{"formula": "Al3InP4", "sg": "Pmm2, #25", "xc": "DFT-PBEsol", "unit-cell volume (8 atoms) [Å³]": 172.5}
{"formula": "beta-indium monoselenide", "xc": "r2SCAN+rVV10", "unit cell volume (8 atoms) [Å³]": 235.3, "volume per atom [Å³]": 29.41}